[PET-OMat-S (machine-learned potential)] Heusler TiCo2Sn: unit-cell volume = 225.2 Å³, number of atoms in the cell = 16, volume per atom = 14.08 Å³
[r2SCAN+rVV10] Cs4Ti3S14 [C2/c]: unit-cell volume (84 atoms) = 2250 Å³, volume per atom = 26.78 Å³
[rev-vdW-DF2] Ti2TaNbGe2 [P-4m2]: unit-cell volume = 103.2 Å³, number of formula units Z = 1
[r2SCAN+rVV10] C20H18O2 [P21/c]: unit-cell volume (80 atoms) = 726.4 Å³, volume per atom = 9.080 Å³
[r2SCAN] ordered Si0.5Ge2.5P4 [Pm]: unit-cell volume (14 atoms) = 318.5 Å³
[r2SCAN+rVV10] ZnAl4As2Se4 [C222]: unit-cell volume (22 atoms) = 514.6 Å³
[SevenNet-0+D3(BJ) (machine-learned potential)] Li3SrScTe4 [P-43m]: unit-cell volume = 295.2 Å³, number of formula units Z = 1
[PBEsol] AlSn2GeC3N [Pm]: unit-cell volume (Z = 1) = 108.6 Å³